{"formula": "LaAg2Ga2", "sg": "I4/mmm", "xc": "PBEsol", "unit cell volume (10 atoms) [Å³]": 204.0}
{"formula": "orthorhombic MgZn₅Te₆", "sg": "No. 25", "xc": "PBEsol", "unit cell volume [Å³]": 345.8, "number of formula units Z": 1}
{"formula": "alpha-ThSi2-type lanthanum disilicide", "xc": "r2SCAN", "unit cell volume [Å³]": 261.5, "number of atoms in the cell": 12, "volume per atom [Å³]": 21.79}
{"formula": "trigonal ScGaAlN₃", "sg": "No. 156", "xc": "PET-OMAD-S (machine-learned potential)", "unit cell volume (Z = 1) [Å³]": 57.79}
{"formula": "orthorhombic CaCuAl", "sg": "No. 62", "xc": "PBEsol", "unit cell volume [Å³]": 231.1, "number of atoms in the cell": 12, "volume per atom [Å³]": 19.26}
{"formula": "SnHfSiO6", "sg": "P2", "xc": "SevenNet-l3i5 (machine-learned potential)", "unit cell volume [Å³]": 184.4, "number of formula units Z": 1}
{"formula": "Ga2AlP2As", "sg": "Imm2", "xc": "r2SCAN", "unit cell volume [Å³]": 253.2, "number of formula units Z": 2}
{"formula": "cubic Bi₇Si", "sg": "No. 221", "xc": "r2SCAN", "unit cell volume (8 atoms) [Å³]": 260.1, "volume per atom [Å³]": 32.51}
{"formula": "tetragonal Sr₂FeTaO₆", "sg": "No. 123", "xc": "r2SCAN", "unit cell volume [Å³]": 127.1, "number of atoms in the cell": 10}
{"formula": "Te2O5", "sg": "C2/c", "xc": "r2SCAN+rVV10", "unit cell volume [Å³]": 359.2, "number of formula units Z": 4, "volume per atom [Å³]": 12.83}
{"formula": "CaSO", "sg": "Imm2", "xc": "MS1", "unit cell volume [Å³]": 112.4, "number of atoms in the cell": 6}
{"formula": "rhombohedral AgBiO₃ (silver bismuthate)", "sg": "No. 148", "xc": "PBEsol", "unit cell volume (hexagonal axes, 30 atoms) [Å³]": 432.8}
{"formula": "orthorhombic Nb₅Mo", "sg": "No. 65", "xc": "r2SCAN", "unit cell volume [Å³]": 210.7, "number of atoms in the cell": 12}
{"formula": "cubic Li₄NBr", "sg": "No. 215", "xc": "PET-OMat-S (machine-learned potential)", "unit cell volume (Z = 1) [Å³]": 124.4, "volume per atom [Å³]": 20.73}
{"formula": "orthorhombic CsUOsO₆", "sg": "No. 74", "xc": "r2SCAN", "unit cell volume (36 atoms) [Å³]": 607.0}
{"formula": "orthorhombic ThVN₃", "sg": "No. 62", "xc": "PBE", "unit cell volume (Z = 4) [Å³]": 233.2}
{"formula": "monoclinic NaLiNb₂O₆", "sg": "No. 10", "xc": "PBE", "unit cell volume [Å³]": 242.4, "number of formula units Z": 2}
{"formula": "hexagonal Lu₂PuB₂", "sg": "No. 187", "xc": "PBE", "unit cell volume (Z = 1) [Å³]": 88.15}
{"formula": "monoclinic Pd₄AgSe", "sg": "No. 11", "xc": "r2SCAN", "unit cell volume [Å³]": 200.3, "number of formula units Z": 2}
{"formula": "rhombohedral NaYIn₂Br₆", "sg": "No. 146", "xc": "SevenNet-0 (machine-learned potential)", "unit cell volume (hexagonal axes) [Å³]": 1086, "number of atoms in the cell": 30}
{"formula": "monoclinic BaMg₅Ni₂", "sg": "No. 12", "xc": "r2SCAN", "unit cell volume (Z = 2) [Å³]": 359.7, "volume per atom [Å³]": 22.48}
{"formula": "monoclinic NbV₂O₆", "sg": "No. 7", "xc": "r2SCAN+U", "unit cell volume [Å³]": 192.2, "number of atoms in the cell": 18, "volume per atom [Å³]": 10.68}
{"formula": "rhombohedral GeSb₂Se₅", "sg": "No. 166", "xc": "r2SCAN+rVV10", "unit cell volume (hexagonal axes) [Å³]": 601.7, "number of formula units Z": 3}
{"formula": "Bi3SbO7", "sg": "P-1", "xc": "PBE", "unit cell volume (22 atoms) [Å³]": 340.1}